Calculated properties

Within r2SCAN, monoclinic ScPd8Cu2 (space group C2/m, No. 12) is found to have a spectral width of the indefinite-permittivity range of 0.00 eV and an interband ε2 averaged over 800–2500 nm of 47.

hexagonal Sr2Cu6P3 (space group P-62m, No. 189) was studied in r2SCAN, where its spectral width of the indefinite-permittivity range equals 0.29 eV and its interband ε2 averaged over 800–2500 nm equals 12.

tetragonal MgNi2Ga (space group P4/mmm, No. 123) was studied in r2SCAN, where its spectral width of the indefinite-permittivity range equals 0.00 eV and its interband ε2 averaged over 800–2500 nm equals 10.

Sr3Cu3Zn8 (space group Immm) was studied in r2SCAN, where its spectral width of the indefinite-permittivity range equals 0.00 eV and its interband ε2 averaged over 800–2500 nm equals 29.

orthorhombic Sr2RhPdGa4 (space group Amm2, No. 38) was studied in r2SCAN, where its spectral width of the indefinite-permittivity range equals 0.00 eV and its interband ε2 averaged over 800–2500 nm equals 34.

Within r2SCAN, orthorhombic Mg5Ni2Ga12 (space group Cmmm, No. 65) is found to have a spectral width of the indefinite-permittivity range of 0.00 eV and an interband ε2 averaged over 800–2500 nm of 66.

Within r2SCAN, tetragonal SrIr4Zn8 (space group I4/mmm, No. 139) is found to have a spectral width of the indefinite-permittivity range of 0.00 eV and an interband ε2 averaged over 800–2500 nm of 27.

Within r2SCAN, Mg2AgGa5 (space group I4/mmm) is found to have a spectral width of the indefinite-permittivity range of 0.00 eV and an interband ε2 averaged over 800–2500 nm of 67.

Within r2SCAN, orthorhombic Fe6NiIr (space group Cmmm, No. 65) is found to have a spectral width of the indefinite-permittivity range of 0.00 eV and an interband ε2 averaged over 800–2500 nm of 46.

Within r2SCAN, orthorhombic YAuIn2 (space group Cmcm, No. 63) is found to have a spectral width of the indefinite-permittivity range of 0.00 eV and an interband ε2 averaged over 800–2500 nm of 29.

Within r2SCAN, orthorhombic CaPdZn3 (space group Cmcm, No. 63) is found to have a spectral width of the indefinite-permittivity range of 0.00 eV and an interband ε2 averaged over 800–2500 nm of 49.

Within r2SCAN, Hf15In4Al (space group P4/mmm) is found to have a spectral width of the indefinite-permittivity range of 0.00 eV and an interband ε2 averaged over 800–2500 nm of 49.

tetragonal Sr2CuAu3Al4 (space group P-4m2, No. 115) was studied in r2SCAN, where its spectral width of the indefinite-permittivity range equals 0.00 eV and its interband ε2 averaged over 800–2500 nm equals 41.

hexagonal AuZn15 (space group P-6m2, No. 187) was studied in r2SCAN, where its spectral width of the indefinite-permittivity range equals 0.00 eV and its interband ε2 averaged over 800–2500 nm equals 46.

Within r2SCAN, orthorhombic LaMg10Zn2 (space group Fmmm, No. 69) is found to have a spectral width of the indefinite-permittivity range of 0.00 eV and an interband ε2 averaged over 800–2500 nm of 63.

trigonal YMgAu2Ga2 (space group P-3m1, No. 164) was studied in r2SCAN, where its spectral width of the indefinite-permittivity range equals 0.00 eV and its interband ε2 averaged over 800–2500 nm equals 29.